Computed values

formula	symmetry	functional	result
Ti3WRh2	P4/mmm	r2SCAN meta-GGA	enthalpy of formation -0.60 eV atom⁻¹
Cu2MgSiSSe3	Cm	r2SCAN meta-GGA	average distance from the Mg site to its 4 nearest neighbors 2.556 Å